{"compound": "manganomanganic oxide", "space_group": "I41/amd", "method": "DFT (PBEsol)", "remark": "not the ground state", "unit-cell volume (28 atoms) [Å³]": 310.4}
{"compound": "La2PtPdP2", "space_group": "P-6m2", "method": "optB86b-vdW", "unit cell volume [Å³]": 125.5, "number of atoms in the cell": 6}
{"compound": "MnCo2Ge", "space_group": "Fm-3m", "method": "DFT (PBEsol)", "cell volume V (16 atoms) [Å³]": 180.6}
{"compound": "ScCo2GaC", "space_group": "Cmcm", "method": "DFT (r2SCAN)", "volume of the conventional unit cell (20 atoms) [Å³]": 252.0}